First-principles data

ZrMn4Ni15 in P4/mmm, tetragonal / r2SCAN / unit-cell volume (20 atoms) 230.6 Å³ / volume per atom 11.53 Å³
CdHg3STe3 in Pmm2, orthorhombic / PET-OMAD-S (machine-learned potential) / unit-cell volume 255.9 Å³ / number of formula units Z 1
Au5Zn4Ge in P4/mmm / HSE06 / unit-cell volume (Z = 1) 163.7 Å³
Rb2AuAgTe2 in C2/m / r2SCAN / unit-cell volume (Z = 2) 494.7 Å³ / volume per atom 41.22 Å³
SrAg in Pnma / r2SCAN / unit-cell volume 1264 Å³ / number of atoms in the cell 40
Ti2WB2 in P4/mbm / PET-MAD-S 1.6 (machine-learned potential) / unit-cell volume 115.4 Å³ / number of formula units Z 2
beta-oxygen / MACE-MPA-0+D3(BJ) (machine-learned potential) / unit-cell volume (hexagonal axes) 120.9 Å³ / number of atoms in the cell 6 / volume per atom 20.15 Å³
HfTa15O35 in Pm / r2SCAN / unit-cell volume (Z = 1) 704.3 Å³ / volume per atom 13.81 Å³